Computed values

Q: What does DFT-PBE give for CuAu-type In0.5Ga0.5As?
A: The lowest optical phonon at the zone centre (negative if imaginary) is 59.21 cm⁻¹.

Task: estimate the rev-vdW-DF2 result for h-boron nitride (P6_3/mmc) (+1.5% axial strain in the [0001] direction).
Answer: lowest optical phonon at the zone centre (negative if imaginary) 31.73 cm⁻¹

Task: estimate the DFT-r2SCAN result for HfNbSi (P3m1).
Answer: lowest optical phonon at the zone centre (negative if imaginary) 143.0 cm⁻¹, resistivity from phonons at 300 K (in the basal plane) 23.39 μΩ cm, resistivity from phonons at 300 K (along c) 49.60 μΩ cm, electron-phonon coupling constant λ 0.454 and electrons' mean free path at 300 K 4.620 nm

Task: estimate the DFT-PBEsol result for ordered Al0.25Sc0.25In0.5N (I-4m2).
Answer: lowest optical phonon at the zone centre (negative if imaginary) -164.0 cm⁻¹

Task: estimate the DFT-PBE result for SrWS4 (I4_1/a).
Answer: lowest optical phonon at the zone centre (negative if imaginary) 30.49 cm⁻¹

Task: estimate the DFT-PBEsol result for NbWCo6 (P-6m2).
Answer: lowest optical phonon at the zone centre (negative if imaginary) 123.5 cm⁻¹, resistivity from phonons at 300 K (in the basal plane) 17.21 μΩ cm, resistivity from phonons at 300 K (along c) 10.99 μΩ cm, electron-phonon coupling constant λ 0.213 and electrons' mean free path at 300 K 8.422 nm

Q: What does MACE-MPA-0 (machine-learned potential) give for HfTaC2 (P4/nmm)?
A: The lowest optical phonon at the zone centre (negative if imaginary) is 111.2 cm⁻¹.

Q: What does SCAN give for InAl2P2As (I-4m2)?
A: The lowest optical phonon at the zone centre (negative if imaginary) is 32.90 cm⁻¹.

Q: What does DFT-PBEsol give for BaAg2S2 (I4/mmm)?
A: The lowest optical phonon at the zone centre (negative if imaginary) is 47.16 cm⁻¹.

Task: estimate the MACE-MPA-0 (machine-learned potential) result for tetragonal YC2 (I4/mmm).
Answer: lowest optical phonon at the zone centre (negative if imaginary) 282.8 cm⁻¹

Q: What does DFT-PBEsol give for Al3AsSb2 (P3m1) (-1.5% uniaxial strain along [0001])?
A: The lowest optical phonon at the zone centre (negative if imaginary) is 43.19 cm⁻¹, the mean lattice thermal conductivity at 300 K is 26.07 W/(m K), the lattice thermal conductivity across the c axis at 300 K is 28.67 W/(m K), the lattice thermal conductivity along the c axis at 300 K is 20.87 W/(m K) and the mean lattice thermal conductivity at 300 K with a single isotope of each element is 26.44 W/(m K).

Q: What does GFN1-xTB (tight binding) give for titanium (P6/mmm)?
A: The lowest optical phonon at the zone centre (negative if imaginary) is -48.76 cm⁻¹.

Task: estimate the PET-OMAD-S (machine-learned potential) result for Ta3Si (Pm-3n) (constrained to the V3Si lattice).
Answer: lowest optical phonon at the zone centre (negative if imaginary) 148.7 cm⁻¹

Task: estimate the DFT-PBEsol result for Ga3NP2 (I-4m2).
Answer: lowest optical phonon at the zone centre (negative if imaginary) 88.97 cm⁻¹, mean lattice thermal conductivity at 300 K 31.19 W/(m K), lattice thermal conductivity across the c axis at 300 K 33.76 W/(m K) and mean lattice thermal conductivity at 300 K with a single isotope of each element 32.21 W/(m K)

Task: estimate the DFT-PBEsol result for LiBSiO4 (I-4) (under biaxial strain of -0.8% in the (001) plane).
Answer: lowest optical phonon at the zone centre (negative if imaginary) 262.2 cm⁻¹, mean lattice thermal conductivity at 300 K 27.81 W/(m K), lattice thermal conductivity across the c axis at 300 K 28.02 W/(m K), lattice thermal conductivity along the c axis at 300 K 27.41 W/(m K) and mean lattice thermal conductivity at 300 K with a single isotope of each element 28.41 W/(m K)

Task: estimate the DFT-PBEsol result for beta-lead dioxide (P4_2/mnm) (at p = 6 GPa).
Answer: lowest optical phonon at the zone centre (negative if imaginary) -82.56 cm⁻¹